Simulation summary

Q: What does DFT-r2SCAN give for hexagonal AgMoAsS (P6_3mc, No. 186)?
A: The total magnetic moment is 0.00 μB per formula unit.

Task: estimate the DFT-HSE06 result for monoclinic Mn3GeO8 (Pm, No. 6).
Answer: net magnetic moment 3.0 μB per formula unit